Calculated properties

RbZnP [P63/mmc]; PBEsol; electron effective mass 0.14 mₑ
AlMnSr$_{2}$S$_{5}$ [P1]; r2SCAN; electron effective mass 2.70 mₑ
ordered Ga$_{0.2}$Al$_{0.8}$P [I-4m2]; PBEsol (remark: doubtful); electron effective mass 0.33 mₑ
γ-selenious anhydride; rev-vdW-DF2; electron effective mass 0.88 mₑ
Np$_{3}$LaTl$_{4}$O$_{12}$ [Im-3m]; r2SCAN; electron effective mass 3.20 mₑ
CoAgNaBr$_{4}$ [I-4]; r2SCAN+U+rVV10; electron effective mass 17.00 mₑ
Li$_{2}$BeF$_{4}$ [I-42m]; TASK; electron effective mass 0.84 mₑ
FeYF$_{6}$ [C2/m]; HSE06 (remark: doubtful); electron effective mass 6.14 mₑ
Ga3Al2BP6 [P3m1]; HISS; electron effective mass 0.24 mₑ
ZnSnO$_{3}$ (zinc tin trioxide) [Amm2]; AM05+U; electron effective mass 0.24 mₑ
VMnKS$_{3}$ [Cmcm]; r2SCAN; electron effective mass 0.91 mₑ
NbAlPb$_{2}$O$_{6}$ [Pmm2]; r2SCAN (remark: doubtful); electron effective mass 1.01 mₑ
FeNaF$_{6}$ [P4$_{2}$nm]; r2SCAN+U; electron effective mass 11.00 mₑ
BeAg2GeO4 [I-4]; HSE06; electron effective mass 0.34 mₑ
Cu2ZnCdGa2S6 [P1], +2.4% biaxial strain in the (001) plane, other dimensions held; HSE06; electron effective mass 0.18 mₑ
ScAsSe$_{3}$ [P2$_{1}$/m]; optB88-vdW (remark: doubtful); electron effective mass 0.18 mₑ
Ce$_{2}$RbSbS$_{8}$ [Cm]; r2SCAN+rVV10; electron effective mass 25.00 mₑ
WCa$_{2}$SeO$_{8}$ [P2/c], ε = +2.25% along [100], all other strain components zero; r2SCAN; electron effective mass 1.04 mₑ
BiBrCl$_{2}$ [Cm]; r2SCAN+rVV10; electron effective mass 0.93 mₑ
AgZrB$_{2}$O$_{6}$ [C2/c]; r2SCAN; electron effective mass 6.10 mₑ
GaBi$_{3}$Se$_{6}$ [Cmc2$_{1}$]; r2SCAN+rVV10; electron effective mass 0.31 mₑ
SrLaAgSe3 [Cmcm]; r2SCAN+rVV10; electron effective mass 0.92 mₑ
CuSrSeF [P4/nmm], using the SrCuSF cell parameters; HSE06; electron effective mass 0.31 mₑ
Sr$_{3}$BaO$_{3}$ [Imm2], -0.5% (001) biaxial strain; PBEsol+D3(BJ) (remark: doubtful); electron effective mass 0.26 mₑ
WTaO$_{5}$ [C2/c]; r2SCAN+U; electron effective mass 0.63 mₑ
Pt$_{2}$As$_{2}$O$_{7}$ [Fd-3m]; r2SCAN; electron effective mass 1.10 mₑ
FeP$_{4}$O$_{11}$ (iron(II) ultraphosphate) [P2$_{1}$/c]; r2SCAN+U; electron effective mass 0.69 mₑ
KNaCdTe2 [I-4m2]; MS2; electron effective mass 0.18 mₑ
PbFCl-type strontium bromide fluoride; r2SCAN; electron effective mass 0.52 mₑ
Cu$_{2}$CeTl$_{2}$Se$_{4}$ [C2/m]; r2SCAN+rVV10; electron effective mass 28.00 mₑ
CdPb$_{2}$S$_{2}$Se [P-3m1]; TASK; electron effective mass 0.27 mₑ
AgF$_{2}$ (argentic fluoride) [I4/mcm]; r2SCAN; electron effective mass 1.40 mₑ